r2SCAN+D3(BJ)-ATM gives SrLaNaSSe2 in #63 a volume of the unit cell (24 atoms) of 651.4 Å³ and a volume per atom of 27.14 Å³.
r2SCAN+rVV10 predicts that Rb2PuCl5 in #62 has a volume of the unit cell of 926.7 Å³ and a number of atoms in the cell of 32.